Calculated properties

When PbMn₅SeTe₅ [#156] is calculated with RPBE (remark: another spin order may be lower), the total magnetic moment is 24.77 μB/formula unit.